First-principles data

matlockite (PbClF) in P4/nmm | GGA-PBEsol | total magnetic moment 0.00 μB/formula unit
Fe5Ni4Al in P4/m | r²SCAN | total magnetic moment 16.97 μB/formula unit
BrN₂S₃ in No. 2 | r2SCAN+D4 | total magnetic moment 0.00 μB/formula unit
Ni₃O₆Se in No. 146 | r²SCAN (remark: not the ground state) | total magnetic moment 6.0 μB/formula unit
BaV4C4 in Cmcm | r²SCAN | total magnetic moment 0.00 μB/formula unit
Cs6SbTe5O11F7 in P-1 | r2SCAN+rVV10 | total magnetic moment 0.00 μB/formula unit
Mg₃Mo₅Rh₄ in No. 123 | r²SCAN | total magnetic moment 0.00 μB/formula unit
Co₂Ir in No. 164 | r²SCAN (remark: other calculations of this phase find no net moment) | total magnetic moment 4.54 μB/formula unit